crystal	space group	system	method	calculated Eg [eV]
Fr4Au4Se3S	Imm2	under 4.5 GPa pressure	DD-RSH-CAM+SOC	2.89
La4NiPt3Sn2	Cm	under biaxial strain of -1% in the (010) plane	r²SCAN	0.00